Task: estimate the HSE06 hybrid DFT result for rock-salt BaTe (Fm-3m).
Answer: calculated least direct gap 2.72 eV

Q: What does r²SCAN+rVV10 give for AgSn$_{2}$As$_{3}$ (Cc)?
A: The bulk modulus is 59 GPa.